DFT results

Compound  Space group  Case  Functional  Result
Re(0001)/NaTaO₃(010) interface  -  -  r²SCAN+rVV10  interface distance d_int 2.23 angstrom
Ra2CrNbO6  Fm-3m  -  r²SCAN with spin–orbit coupling  orbital moment μL of Cr for spins parallel to the c axis -0.028 Bohr magnetons; Cr orbital moment for magnetization along the a axis -0.028 Bohr magnetons
TiPd5Cu2  I4/mmm  -  r2SCAN meta-GGA  principal component of the electric field gradient at the titanium site -0.78 ×10²¹ V/m²; electric field gradient asymmetry η at the titanium nucleus 0.00; abs(CQ) for Ti 4.64 MHz; frequency of the uppermost Ti NQR line 0.994 MHz; principal component of the electric field gradient at the copper site 0.19 ×10²¹ V/m²; electric field gradient asymmetry η at the copper nucleus 0.00
Pd4Zn3In  R-3m  -  r2SCAN meta-GGA  R at λ = 450 nm 46 %; R at λ = 550 nm 52 %; R at λ = 633 nm 69 %; R at λ = 650 nm 72 %
α-quartz SiO₂  P3₂21, No. 154  substitutional nitrogen on the oxygen site (N(O))  r2SCAN meta-GGA  (0/+1) CTL above the VBM 0.52 eV; (−1/0) CTL above the VBM 2.90 eV
Ga1 N4 P1 Zn2  I4̄, No. 82  substitutional copper on the gallium site (Cu(Ga))  the study of a defect in HSE06 (with r²SCAN's lattice and size correction)  EC − ED (HSE06) 3.52 eV; defect acceptor ionization energy EA − EV calculated with HSE06 1.04 eV; HSE06 trap depth of the deepest defect level, relative to the nearest band edge 1.13 eV
CaIrZnGe  R3m  -  r2SCAN meta-GGA  heat of formation -0.50 eV atom⁻¹
Sr6MgAg  I4/mmm  -  r2SCAN meta-GGA  atomization energy per atom 1.96 eV atom⁻¹; theoretical density 3.07 g/cm³
Ba2 Ir1 N1 Zn1  P4/mmm, No. 123  substitutional copper on the zinc site (Cu(Zn)), x_Cu = 16.7%  r2SCAN meta-GGA  average DOS within approximately ±0.4 eV of the Fermi level 0.490 states/eV per atom
Ca4AsTe2Br  P2/m  -  r²SCAN+rVV10  heat of formation -1.83 eV atom⁻¹
La2 Pt1 Sn2  C2/m, No. 12  -  r2SCAN meta-GGA  V/N 27.5 Å³/atom
O8 Pb3 Sr2  C2/m, No. 12  -  HSE06 hybrid DFT  theoretical direct band gap 2.725 eV